DFT results

Formula, Symmetry, System, Theory, Remark, Highest zone-center phonon frequency [cm-1]
Ba2AgNiSb2, P-6m2, -, MACE-MPA-0 (machine-learned potential), without LO-TO splitting, 166
cesium zinc bismuth bromide (CsZnBiBr6), P312, -, SevenNet-0 (machine-learned potential), without LO-TO splitting, 146
yttrium tungsten nitride (YWN3), Ama2, -, r2SCAN, without LO-TO splitting, 954
ordered Sr0.25Ca0.75S, P4/mmm, -1.5% uniaxial strain along [110], PET-OMat-S (machine-learned potential), without LO-TO splitting, 277
lanthanum bismuth tantalum oxide (LaBi2TaO7), Imma, -, r2SCAN, has imaginary modes; without LO-TO splitting, 889
zinc hafnium oxide (Zn2HfO4), C2/m, -0.5% biaxial strain in the (010) plane, r2SCAN, without LO-TO splitting, 743
copper niobate, C2/m, -, r2SCAN, without LO-TO splitting, 866
C14H8ClNO2, P212121, -, r²SCAN+D3(BJ), without LO-TO splitting, 3221
barium strontium copper oxide (BaSrCu3O5), Amm2, -, PBEsol, without LO-TO splitting, 601
lithium calcium lead bromide (Li2CaPbBr6), R3, -, PET-OMAD-S (machine-learned potential), without LO-TO splitting, 249
AsSeCl, P3m1, +1.5% biaxial strain in the (0001) plane, HSE06+D3, without LO-TO splitting, 280
antiperovskite La3InN, -, +4.5% biaxial strain in the (001) plane, PET-OMat-S (machine-learned potential), without LO-TO splitting, 320
lithium zinc scandium selenide (LiZn2ScSe4), I-42m, at 1 GPa, PBEsol, without LO-TO splitting, 374
Hg3BeS4, Amm2, -, SOGGA11, without LO-TO splitting, 472
AsSeBr, P3m1, -, rev-vdW-DF2, without LO-TO splitting, 255
sodium copper sulfide (NaCuS), P6_3/mmc, -, LDA, without LO-TO splitting, 297
Ti-Co compound Ti3Co5, Cmmm, -, MACE-MPA-0 (machine-learned potential), without LO-TO splitting, 296
gold copper fluoride (AuCuF6), R-3, -, PBEsol, without LO-TO splitting, 546
nickel rhodium niobium oxide (NiRhNbO6), P4_2nm, -, r²SCAN+U, without LO-TO splitting, 797
L10 VIr, -, "+1% biaxial strain in the (100) plane, other dimensions held", PBEsol, without LO-TO splitting, 232
strontium selenate, Cmcm, -, r2SCAN, without LO-TO splitting, 895
AgAl2S3I, Cm, -, PET-MAD-S 1.6 (machine-learned potential), without LO-TO splitting, 457
radium zirconium oxide (RaZrO3), Pm-3m, -, r2SCAN, without LO-TO splitting, 452
In3BN4, P-43m, -, rev-vdW-DF2, without LO-TO splitting, 661